At the HSE06+SOC level, ZrSiSe (P4/nmm) shows an intrinsic σ/τ at 300 K of 70 ×10¹⁸ per Ω m s, an intrinsic σ/τ at 600 K of 99 ×10¹⁸ per Ω m s and an intrinsic σ/τ at 900 K of 130 ×10¹⁸ per Ω m s.